First-principles data

According to r2SCAN with HSE06 band edges, substitutional vanadium on the Sn site in Cd₂SnGeP₄ in #82 (growth conditions giving the lowest defect formation energy) has a defect formation energy of the +1 charge state for EF at the valence band edge of 1.29 eV, a defect formation energy of the 0 charge state for EF at the valence band edge of 1.39 eV, a defect formation energy of the -1 charge state for EF at the valence band edge of 2.10 eV and a defect formation energy of the -2 charge state for EF at the valence band edge of 4.06 eV. According to r2SCAN with HSE06 band edges, a Nb vacancy defect (Vac_Nb) in NbRhGe in #216 (growth conditions giving the lowest defect formation energy) has a defect formation energy of the +3 charge state for EF at the valence band edge of 2.44 eV, a defect formation energy of the +2 charge state for EF at the valence band edge of 2.16 eV, a defect formation energy of the +1 charge state for EF at the valence band edge of 1.97 eV, a defect formation energy of the 0 charge state for EF at the valence band edge of 2.91 eV, a defect formation energy of the -1 charge state for EF at the valence band edge of 3.91 eV and a defect formation energy of the -2 charge state for EF at the valence band edge of 4.97 eV. At the r2SCAN with HSE06 band edges level, a Si-on-Li antisite defect (Si_Li) in NaLi₃SiO₄ in #88 (16f (0.03, 0.09, 0.56), growth conditions giving the lowest defect formation energy) (remark: further charges may be stable) shows a defect formation energy of the +3 charge state for EF at the valence band edge of -8.37 eV and a defect formation energy of the +2 charge state for EF at the valence band edge of -4.01 eV. At the r2SCAN+rVV10 with HSE06 band edges level, a Cd vacancy defect (Vac_Cd) in CdS in #186 (2b site (1/3, 2/3, 0.25), under the growth conditions most favorable for the defect) (remark: further charges may be stable) shows a defect formation energy of the +4 charge state for EF at the valence band edge of 1.68 eV, a defect formation energy of the +3 charge state for EF at the valence band edge of 1.60 eV, a defect formation energy of the +2 charge state for EF at the valence band edge of 1.41 eV, a defect formation energy of the 0 charge state for EF at the valence band edge of 2.65 eV, a defect formation energy of the -1 charge state for EF at the valence band edge of 3.30 eV and a defect formation energy of the -2 charge state for EF at the valence band edge of 4.53 eV. At the r2SCAN+rVV10 with HSE06 band edges level, substitutional Al on the Ge site (Al_Ge) in GeSe₂ in #43 (lattice site 8a (0 0 0), growth environment most favourable for its incorporation) (remark: further charges may be stable) shows a defect formation energy of the 0 charge state for EF at the valence band edge of 0.80 eV and a defect formation energy of the -1 charge state for EF at the valence band edge of 1.56 eV. At the r2SCAN with HSE06 band edges level, substitutional F on the Se site (F_Se) in HgGa₄P₄Se in #160 (growth conditions giving the lowest defect formation energy) shows a defect formation energy of the +1 charge state for EF at the valence band edge of -0.21 eV, a defect formation energy of the 0 charge state for EF at the valence band edge of 0.81 eV and a defect formation energy of the -1 charge state for EF at the valence band edge of 1.03 eV. At the r2SCAN with HSE06 band edges level, a Ge-on-Ca antisite defect (Ge_Ca) in CaGeO₃ garnet (Wyckoff position 8c at (0, 0, 0), growth conditions giving the defect its lowest formation energy) shows a defect formation energy of the +2 charge state for EF at the valence band edge of -5.78 eV and a defect formation energy of the 0 charge state for EF at the valence band edge of 1.56 eV. At the r2SCAN with HSE06 band edges level, interstitial Bi in Sr4Bi2O9 in P21/c (in equilibrium with the phases into which the crystal would decompose) (remark: further charges may be stable) shows a defect formation energy of the +1 charge state for EF at the valence band edge of 1.52 eV. According to r2SCAN with HSE06 band edges, Pb on Zr's site in monoclinic ZrO2 in P21/c (in the growth that favours it most) (remark: further charges may be stable) has a defect formation energy of the 0 charge state for EF at the valence band edge of 1.25 eV, a defect formation energy of the -1 charge state for EF at the valence band edge of 4.40 eV and a defect formation energy of the -2 charge state for EF at the valence band edge of 7.30 eV. According to r2SCAN+rVV10 with HSE06 band edges, a Sb-on-Ge antisite defect (Sb_Ge) in GeSb₄S₇ in #11 (growth conditions giving the lowest defect formation energy) has a defect formation energy of the +1 charge state for EF at the valence band edge of -1.03 eV and a defect formation energy of the -1 charge state for EF at the valence band edge of 1.89 eV. At the r2SCAN with HSE06 band edges level, substitutional Sb on the Ge site (Sb_Ge) in Ca₄GeP₄ in #137 (growth conditions giving the lowest defect formation energy) (remark: further charges may be stable) shows a defect formation energy of the +1 charge state for EF at the valence band edge of 1.22 eV. At the r2SCAN with HSE06 band edges level, H in an interstitial position (Hᵢ) in Li₈Nb₂O₉ in #2 (growth conditions giving the lowest defect formation energy) shows a defect formation energy of the +1 charge state for EF at the valence band edge of -1.99 eV and a defect formation energy of the -1 charge state for EF at the valence band edge of 4.79 eV.